First-principles data

Task: estimate the HSE result for the (100) surface of juangodoyite Na2Cu(CO3)2 (P21/c) (ending in NaO over O, from the bulk band edges).
Answer: E_vac − E_CBM 3.33 eV

Task: estimate the r²SCAN result for ScAuGe (F-43m).
Answer: splitting of the top two valence bands 0.00 eV

Task: estimate the DD-RSH-CAM with spin-orbit coupling result for MgZn4S5 (I-4).
Answer: calculated band gap E_g 4.38 eV

Task: estimate the r²SCAN result for Ce₄Y₁₁S₂₂ (C2/m, #12).
Answer: calculated band gap E_g 0.00 eV

Task: estimate the PET-OMat-S (machine-learned potential) result for CoAl₃ (P6₃/mmc, #194).
Answer: frequency of the lowest Γ-point optical mode (negative values denote imaginary frequencies) 115.3 cm^-1

Q: What does r2SCAN+rVV10 give for CsPrSiTe₄ (P2₁/m, #11)?
A: The per-atom electron population of the occupied Te(5p) states is 4.5 and the centroid of the occupied Te 5p PDOS (E_VBM = 0) is -1.97 eV.

Q: What does r²SCAN give for CaMg₂P₂ (P3̄m1, #164) (at T = 300 K)?
A: The cubic-to-harmonic force ratio in percent at classical thermal displacements is 18, the four-phonon scattering as a percentage of all scattering of heat-carrying phonons is 6 and the Wigner coherence term as a percentage of total κ_L is 1.

Q: What does r²SCAN give for Rb₂LiAlF₆ (R3̄m, #166)?
A: The electron effective mass for density of states calculations is 0.52 m₀, the conduction band effective density of states N_c at 300 K is 9.5e+18 cm^-3, the CB1–CB2 separation is 1.75 eV, the effective mass of a hole (m*_h) is 16 m₀, the density-of-states mass m_d* for holes is 9.1 m₀ and the effective valence band density of states (300 K) is 6.9e+20 cm^-3.

Task: estimate the r²SCAN result for CdZnSeS (R3m, #160) (remark: signs depend on the cell's orientation).
Answer: NLO coefficient d33 39.7 pm/V, NLO coefficient d22 -9.46 pm/V and NLO coefficient d31 -1.36 pm/V

Q: What does r²SCAN give for K₂SrZn₂O₄ (C2/m, #12) (at T = 300 K)?
A: The lattice contribution to the thermal conductivity along a within one grain of size 100 nm is 1.4 W/m·K, the b-axis κ_ph within one 100 nm crystallite is 2.3 W/m·K and the intragrain lattice thermal conductivity along c for a grain size of 100 nm is 2.0 W/m·K.

Q: What does r²SCAN give for HfVN₂ (P6̄, #174)?
A: The volume per atom is 10.3 Å³/atom.

Q: What does r²SCAN give for NbRhIrZn (F4̄3m, #216)?
A: The imaginary part of the dielectric constant due to interband transitions at 0.5 eV is 51, the imaginary part of the dielectric constant due to interband transitions at 0.75 eV is 41, the imaginary part of the dielectric constant due to interband transitions at 1 eV is 25, the imaginary part of the dielectric constant due to interband transitions at 1.25 eV is 18, the imaginary part of the dielectric constant due to interband transitions at 1.5 eV is 19 and the imaginary part of the dielectric constant due to interband transitions at 2 eV is 24.

Task: estimate the r2SCAN+U result for 1:2 ordered perovskite Ba₃CoNb₂O₉ (at T = 600 K).
Answer: median phonon mean free path for heat conduction 11 nm, median velocity of the phonons responsible for heat conduction 2.9 km s⁻¹ and median lifetime of heat-carrying phonons 3.2 ps

Q: What does r2SCAN+rVV10 give for a (101̄0) slab of wurtzite BeS?
A: The specific surface energy is 0.79 J m-2.

Task: estimate the WC result for CaNi₂PdZn₂ (P3̄m1, #164).
Answer: calculated band gap E_g 0.00 eV

Task: estimate the r²SCAN result for orthorhombic NaTaO₃ (Pnma, #62).
Answer: principal component of the electric field gradient at the sodium site -0.61 ×10²¹ V/m², sodium electric field gradient (EFG) asymmetry parameter 0.78, abs(C_Q) for Na 1.52 MHz, frequency of the uppermost Na NQR line 0.835 MHz, principal component of the electric field gradient at the tantalum site 1.79 ×10²¹ V/m² and tantalum electric field gradient (EFG) asymmetry parameter 0.52